r²SCAN+rVV10 run on SbInPAs (R3m, No. 160), at 1 GPa finished: change in volume = -3.594 %
HSE run on LuAgS2 (I41md), at 1.5 GPa finished: change in volume = -2.168 %
r²SCAN run on In2Ti6N (P-3m1, No. 164), at 4.5 GPa finished: change in volume = -3.263 %
r²SCAN run on CaCd2Sb2 (P-3m1), at 6 GPa finished: change in volume = -10.20 %
GGA-PBEsol run on ZnV2O4 (I41/amd), at 2 GPa finished: change in volume = -1.004 %
r²SCAN run on SnZnPb2Te4 (P4/mmm, No. 123), at 1 GPa finished: change in volume = -2.259 %
r²SCAN run on CuZr2AsP (P3m1, No. 156), at 2.5 GPa finished: change in volume = -1.734 %